Simulation summary

Formula & Symmetry & Case & Theory & Remark & Result \\
\hline
RbScO2 & R-3m & (10-11) surface, ending in half a plane of Rb over O & r2SCAN & - & surface energy 0.56 J/m2 \\
ScNiRu$_{2}$B & P4/mmm, #123 & recoil-free γ-ray resonance absorption by ruthenium-99 & r2SCAN & - & isomer shift against Ru metal (Ru) -0.22 mm/s; quadrupole coupling (Ru) 0.78 mm/s; field gradient Vzz (Ru) 10.1 ×10²¹ V/m²; field gradient's asymmetry (Ru) 0.94 \\
Gd$_{3}$SnC & Pm$\bar{3}$m, #221 & keeping the Gd$_{3}$SnO lattice & optPBE-vdW & - & net magnetic moment 4.27 μB/atom \\
NaCuI$_{6}$ & P$\bar{1}$, #2 & - & r2SCAN+SOC & - & volume 43.2 Å³/atom \\
Ba2MgSn7 & P-4m2 & - & r2SCAN & - & volume 32.7 Å³/atom \\
(001) Au$_{2}$Pd$_{3}$Sn$_{2}$ surface & C2/m, #12 & 13.1 Å slab & r2SCAN & - & work function 4.60 eV \\
Pd$_{3}$CuZn & Cmcm, #63 & - & r2SCAN & - & field gradient Vzz (Cu) -0.75 ×10²¹ V/m²; field gradient's asymmetry (Cu) 0.14; quadrupole coupling size (Cu) 4.01 MHz; highest NQR line (Cu) 2.01 MHz; field gradient Vzz (Zn) -0.29 ×10²¹ V/m²; field gradient's asymmetry (Zn) 0.60 \\
Cr$_{3}$NbS$_{8}$ & R$\bar{3}$m, #166 & - & r2SCAN & - & site moments (Cr) 2.53 μB; site moments (Nb) 0.07 μB \\
NdTeCl & P4/nmm & - & r2SCAN + SOC & The undoped crystal's own electrons and holes change the coefficient by 10 μV/K or more up to 10¹⁸ per cm³ at 600 K and up to 10¹⁹ at 900 K, and the second set's often at heavier doping and lower temperature too. Those values hang on the gap, and on giving electrons and holes the same relaxation time. r2SCAN usually makes a gap too narrow. In the DFT code and without spin-orbit coupling, HSE06 gives these bands a gap of 1.00 eV & undoped carriers of each sign (300 K) 1.8e+15 per cm³; undoped carriers of each sign (600 K) 3.7e+17 per cm³; undoped carriers of each sign (900 K) 3e+18 per cm³ \\
schafarzikite-type MgSb$_{2}$O$_{4}$ & - & point defect $\mathrm{Li_{Mg}}$, at the chemical potential limit most favorable to the defect & r2SCAN with HSE06 band edges & further charges may be stable & formation energy with Fermi level in mid gap 0.84 eV \\
Nb$_{2}$CS MAX phase & - & - & r2SCAN & - & rms displacement along one axis at 298 K (Nb) 0.066 Å; rms displacement along one axis at 298 K (C) 0.077 Å; rms displacement along one axis at 298 K (S) 0.064 Å \\
SrSc$_{4}$S$_{6}$ & Cmcm, #63 & - & r2SCAN & - & elastic constant (C11) 156 GPa; elastic constant (C12) 56.4 GPa; elastic constant (C13) 41.6 GPa; elastic constant (C22) 129 GPa; elastic constant (C23) 53.1 GPa; elastic constant (C33) 129 GPa \\
CaCuAl & Pbcm, #57 & - & r2SCAN & metallic, and in good metals electrons carry most of the heat & bulk over shear modulus 2.03; longitudinal sound speed 5.27 km/s; transverse sound speed 2.87 km/s; mean sound speed 3.20 km/s; Debye temperature 352 K; minimum lattice thermal conductivity 0.83 W/(m K) \\
ZnIn$_{2}$Se$_{3}$S & P1, #1 & - & HSE06 & - & electronic permittivity 6.24; refractive index 2.50; birefringence 0.032; reflectance below the gap 0.183; electronic polarisability 27.6 Å³ per formula unit \\
Zn6SSe4Te & P3m1 & - & PBEsol & - & lattice constant a 4.002 Å; lattice constant c 19.72 Å; density 5.269 g/cm³; mean distance to the nearest neighbour 2.430 Å \\
RbSbBrF$_{3}$ & P$\bar{1}$, #2 & - & HSE06 & - & electronic permittivity 2.79; refractive index 1.67; birefringence 0.155; reflectance below the gap 0.063; electronic polarisability 12.0 Å³ per formula unit \\
TcRu$_{3}$ & P6$_{3}$/mmc, #194 & - & r2SCAN & - & shear modulus 206 GPa; Young's modulus 514 GPa \\
K$_{2}$Ag$_{2}$ZrS$_{4}$ & C222, #21 & - & r2SCAN+rVV10 & - & distance to the next valence band 0.20 eV \\
Fe2Ti2O7 & C2/m & - & r2SCAN+U shifted to the HSE06 gap & - & refractive index at 589 nm (at 25° from c) 2.16; refractive index at 589 nm (along b) 2.20; refractive index at 589 nm (at 14° from a) 2.27 \\
stannite-type copper zinc germanium sulfide & - & - & r2SCAN & - & mean static permittivity 10.5; mean polar phonon 36 meV; mean phonon 26 meV \\
LiTiMoO$_{4}$ & Cmcm, #63 & - & r2SCAN+U shifted to the HSE06 gap & - & refractive index at long wavelengths 2.19; electronic permittivity 4.79; refractive index at 589 nm 2.30; birefringence at long wavelengths 0.132; birefringence at 589 nm 0.146; Abbe number 12 \\
InN & P4$_{2}$/mnm, #136 & - & B1WC & doubtful: the result may have an error that comes from the set-up or the analysis & onset of strong absorption (10 per μm) 1.941 eV \\
single-layer PtTe$_{2}$ contacted by TiN(100) & - & - & r2SCAN+rVV10 & - & unrelaxed work of separation 0.800 J/m²; spacing 3.01 Å; work function of the contact 2.86 eV; change of vacuum level on adding the sheet 1.48 eV \\
IrSn2 on AlN(000-1) & - & - & r2SCAN & - & interface energy 2.25 J/m² \\